At the PET-OMAD-S (machine-learned potential) level, Ca3Cu7ZnAg (R-3m) shows a unit cell volume (hexagonal axes) of 1169 Å³ and a number of formula units Z of 6.
According to MS1, FeNb3Ti2 (No. 166) has a unit cell volume (hexagonal axes, 18 atoms) of 304.6 Å³.
According to r2SCAN+rVV10, Ir2MoO7 (No. 14) has a conventional cell volume (40 atoms) of 457.2 Å³.
At the r2SCAN+SOC level, Ag4GaInLi2 (No. 123) shows a cell volume of 133.5 Å³, a number of formula units Z of 1 and a volume per atom of 16.68 Å³.
According to r2SCAN+D3(BJ), HgIn2Se2Te2 (No. 3) has a volume of the unit cell (Z = 1) of 225.1 Å³.
According to r2SCAN+rVV10, Ta4Ti3 (No. 191) has a unit cell volume (Z = 1) of 122.5 Å³.
At the AM05 level, Al3Ni (No. 166) shows a cell volume V (hexagonal axes) of 169.4 Å³, a number of atoms in the cell of 12 and a volume per atom of 14.12 Å³.
At the SevenNet-0 (machine-learned potential) level, Si2WZr (No. 26) shows a unit cell volume (Z = 2) of 128.6 Å³.
At the PBEsol level, Na2GeO3 (Cmc21) shows a cell volume (24 atoms) of 335.7 Å³.
According to MACE-MPA-0 (machine-learned potential), BaLaNO (No. 160) has a conventional cell volume (hexagonal axes, 12 atoms) of 240.1 Å³.
At the PBEsol+D3(BJ) level, Zn2PI (P3m1) shows a unit cell volume of 95.38 Å³ and a number of formula units Z of 1.
At the r2SCAN level, As6Ga7N (No. 160) shows a unit cell volume (hexagonal axes) of 885.9 Å³ and a number of atoms in the cell of 42.
At the HSE06 level, Cu2Pt3Ti (No. 10) shows a volume of the conventional unit cell of 83.92 Å³ and a number of formula units Z of 1.
At the optPBE-vdW level, Mg5Pt3 (No. 65) shows a conventional cell volume of 271.9 Å³, a number of atoms in the cell of 16 and a volume per atom of 16.99 Å³.
At the r2SCAN+rVV10 level, AsNiTa (No. 62) shows a conventional cell volume of 166.6 Å³ and a number of formula units Z of 4.
According to SevenNet-l3i5 (machine-learned potential), VPbO2 (R-3m) has a unit-cell volume (hexagonal axes) of 186.5 Å³, a number of formula units Z of 3 and a volume per atom of 15.54 Å³.